With DFT-r2SCAN, we obtain for Se5 Sr3 Zr1 (Fmmm) a unit cell volume of 9164 Å³, a number of atoms in the cell of 288 and a volume per atom of 31.82 Å³.